compound & symmetry & theory & remark & total spin moment [μB/formula unit] \\
\hline
Hf₂EuNaF₁₁ & I4/m & PBE+U & another spin order may be lower & 7.01 \\
ZrNi₃O₅ & Cm & r2SCAN+U & - & 0.00 \\
LuHfHO3 & R3m & r²SCAN & - & 0.00 \\
NbTe4 & P4/mcc & r2SCAN+rVV10 & - & 0.00 \\
Zn₃MnBa₄Ge₄ & I4̄2m & HSEsol & another spin order may be lower & 4.69 \\
MoN₂H₂ & R3m & r2SCAN+rVV10 & - & 0.00 \\
VAl₃Cu₃O₈ & R3̄m & PBE+U & another spin order may be lower & 1.01 \\
Ru₄CrTi₅ & P4/mmm & r²SCAN & - & 1.44 \\
Fe6Cd4SbO12 & Fmm2 & PBE+U & - & 0.02 \\
UB2O6 & C2/c & r2SCAN+rVV10 & - & 0.00 \\
PbCuCoFe & F4̄3m & WC & another spin order may be lower & 4.03 \\
La₂C₃N₆ & C2/m & r²SCAN & - & 0.00 \\
BaBiO3 & P-1 & r²SCAN & - & 0.00 \\
Al₄CoNd & Pmma & r²SCAN & 4f moments left out & 0.00 \\
WO₃ & C2 & r2SCAN+rVV10 & - & 0.00 \\
IrMnMoGe & F4̄3m & r²SCAN & - & 2.07 \\
Os₄Re₅B & P6̄m2 & r²SCAN & - & 0.00 \\
NbHfC & Pnma & r²SCAN & - & 0.00 \\
ReMnBr₆ & Imm2 & r2SCAN+U+rVV10 & - & 0.00 \\
C15 CaPd2 & Fd-3m & r²SCAN & - & 0.00 \\
RuNa₂I₆ & R3̄ & PBEsol & another spin order may be lower & 1.99 \\
Zn₂Fe₃Ho & P6/mmm & r²SCAN & another spin order may be lower & 10.74 \\
PtNiVSi₃ & I2₁2₁2₁ & r²SCAN & another spin order may be lower & 0.97 \\
hambergite (Be₂BO₄H) & - & r2SCAN+rVV10 & - & 0.00 \\
clinopyroxene CrLiGe₂O₆ & P2₁/c & r²SCAN & - & 3.0 \\
RuTa₃ & P4/mmm & r²SCAN & - & 0.00 \\
PbCrGeO5 & C2/c & PBE+U & another spin order may be lower & 2.0 \\
GaAlSb2 & R3m & r2SCAN+rVV10 & - & 0.00 \\
ZrHf₃O & C2/m & r²SCAN & - & 0.00 \\
MoRb₂Br₆ & I4/mmm & r²SCAN & - & 0.00 \\
V₂SrO₄Se₂ & P1 & r²SCAN & the magnetic order is undecided & 3.02 \\
Li₂C₂ & Immm & HSE06 & - & 0.00 \\